DFT results

LaCoB2 (#9) by PBEsol -> unit cell volume (16 atoms) 234.0 Å³
Ca3NbO6 (#148) by r2SCAN -> volume of the unit cell (hexagonal axes) 859.8 Å³, number of formula units Z 6
Sr3Y2Ge3O12 garnet by r2SCAN -> unit-cell volume (160 atoms) 2254 Å³
GaGeSb (#51) by r2SCAN+rVV10 -> conventional cell volume 321.4 Å³, number of formula units Z 4, volume per atom 26.78 Å³